Calculated properties

Within HSE06 hybrid DFT, KCs$_{2}$I$_{3}$ (P-3m1) is found to have a cell volume of 328.1 Å³, a number of formula units Z of 1 and a volume per atom of 54.68 Å³. Within DFT (PBEsol), CsRbMg2SbP (P-3m1) is found to have a volume of the unit cell of 413.5 Å³ and a number of atoms in the cell of 12. Within DFT (PBE), La4P2O3 (P-6m2) is found to have a volume of the unit cell of 201.5 Å³ and a number of atoms in the cell of 9. Within vdW-DF-cx, Zr6AuBi2 (P-62m) is found to have a cell volume of 204.1 Å³ and a number of formula units Z of 1. RuSc$_{4}$ (I4/m) was studied in PET-OMat-S (machine-learned potential), where its cell volume V equals 215.9 Å³ and its number of formula units Z equals 2. Within PET-OMat-S (machine-learned potential), HfWO4 (Pc) is found to have a volume of the conventional unit cell (12 atoms) of 142.7 Å³ and a volume per atom of 11.89 Å³. Within r2SCAN+SOC, HfTa2V3N6 (P-6m2) is found to have a cell volume (Z = 1) of 117.0 Å³. Within r2SCAN meta-GGA, Np$_{2}$YO$_{6}$ (P-3m1) is found to have a unit cell volume of 116.0 Å³ and a number of formula units Z of 1.